Computed values

r2SCAN+rVV10 gives Hg2GeBi4 (space group P21/m) a volume of the unit cell of 2208 Å³ and a number of formula units Z of 10.
mBEEF gives RuCoSi (space group P4/nmm) (remark: doubtful) a volume of the unit cell (Z = 2) of 70.71 Å³.
SevenNet-0 (machine-learned potential) predicts that GaAlP2 (space group P-4m2) has a volume of the unit cell of 167.0 Å³, a number of formula units Z of 2 and a volume per atom of 20.88 Å³.
optB86b-vdW gives WMoN (space group P4/nmm) a volume of the unit cell (Z = 2) of 71.69 Å³ and a volume per atom of 11.95 Å³.
DFT (r2SCAN) gives Ti3FeIrGa3 (space group P-6) a volume of the unit cell of 119.7 Å³, a number of atoms in the cell of 8 and a volume per atom of 14.97 Å³.
PET-MAD-S 1.6 (machine-learned potential) predicts that MgCdSSe (space group P4/mmm) has a volume of the unit cell of 82.38 Å³ and a number of formula units Z of 1.
optPBE-vdW predicts that Cr3Ru (space group Immm) has a volume of the unit cell of 98.16 Å³, a number of atoms in the cell of 8 and a volume per atom of 12.27 Å³.
DFT (r2SCAN) predicts that MgPd6Ga (space group P4/mmm) has a volume of the unit cell (8 atoms) of 119.4 Å³ and a volume per atom of 14.92 Å³.
DFT (PBEsol) gives FeCo3Au3 (space group Cm) a volume of the unit cell of 189.9 Å³ and a number of formula units Z of 2.
hybrid DFT (HSE06) gives NaSn3SbTe5 (space group R3m) a volume of the unit cell (hexagonal axes) of 968.4 Å³ and a number of formula units Z of 3.
PET-MAD-S 1.6+D3(BJ) (machine-learned potential) predicts that InGaAlN3 (space group P3m1) has a volume of the unit cell (6 atoms) of 73.76 Å³ and a volume per atom of 12.29 Å³.
DFT (PBEsol) gives ZrSiC2 (space group P-4m2) a volume of the unit cell (Z = 1) of 52.49 Å³ and a volume per atom of 13.12 Å³.
r2SCAN+rVV10 gives LiAsTe2 (space group R-3m) a volume of the unit cell (hexagonal axes, Z = 3) of 303.2 Å³ and a volume per atom of 25.27 Å³.
DFT (LDA) gives In2Se3S2 (space group Cm) a volume of the unit cell of 343.3 Å³, a number of formula units Z of 2 and a volume per atom of 24.52 Å³.
MACE-MPA-0+D3(BJ) (machine-learned potential) gives BiSb3Te4S2 (space group Pm) a volume of the unit cell (Z = 1) of 296.5 Å³ and a volume per atom of 29.65 Å³.
DFT (r2SCAN) gives ZnAs2 (space group I4122) a volume of the unit cell (12 atoms) of 257.6 Å³.
DFT (LDA) gives As2OSeS (space group P1) (remark: doubtful: it relaxed to a cell whose proportions differ from the given one's by over 8%) a volume of the unit cell of 187.6 Å³, a number of atoms in the cell of 10 and a volume per atom of 18.76 Å³.
DFT (r2SCAN) gives Mg2Zn2STe2Se (space group Pm) a volume of the unit cell of 213.3 Å³, a number of formula units Z of 1 and a volume per atom of 26.67 Å³.
PET-OMAD-S (machine-learned potential) gives CdN6 (space group C2) a volume of the unit cell of 413.1 Å³ and a number of formula units Z of 4.
DFT (r2SCAN) predicts that TiMoRe2 (space group Fm-3m) has a volume of the unit cell of 241.0 Å³ and a number of formula units Z of 4.
DFT (r2SCAN) gives AuBiSb (space group P213) a volume of the unit cell (12 atoms) of 322.1 Å³.
DFT (r2SCAN) gives Ca4PdZn3 (space group Pmm2) a volume of the unit cell (8 atoms) of 203.5 Å³.
DFT (r2SCAN) gives Ti2VAu (space group P42/mmc) a volume of the unit cell (Z = 2) of 124.8 Å³ and a volume per atom of 15.59 Å³.
PET-MAD-S 1.6 (machine-learned potential) predicts that Hf3MoW2N6 (space group R32) has a volume of the unit cell (hexagonal axes, Z = 3) of 452.1 Å³.
DFT (PBEsol) gives BaAgBi (space group P-6m2) a volume of the unit cell of 97.28 Å³ and a number of atoms in the cell of 3.
Hartree-Fock gives CdZn3O4 (space group R3m) a volume of the unit cell (hexagonal axes) of 317.3 Å³ and a number of formula units Z of 3.
DFT (r2SCAN) gives cubic perovskite RbMgF3 (space group Pm-3m) a volume of the unit cell (Z = 1) of 66.90 Å³.
DFT (PBE) predicts that CdSnHg2Te2S2 (space group P4/mmm) has a volume of the unit cell (Z = 1) of 214.0 Å³.
rev-vdW-DF2 predicts that Li2PdAg2 (space group R-3m) has a volume of the unit cell (hexagonal axes) of 230.5 Å³ and a number of formula units Z of 3.
rev-vdW-DF2 predicts that TaSiC2 (space group Pmm2) has a volume of the unit cell of 46.46 Å³ and a number of formula units Z of 1.
DFT (PBEsol) gives BaRh2GeP (space group Fmm2) a volume of the unit cell of 402.5 Å³ and a number of formula units Z of 4.
DFT (PBEsol) predicts that GaAl7As8 (space group Pmm2) has a volume of the unit cell (16 atoms) of 366.4 Å³ and a volume per atom of 22.90 Å³.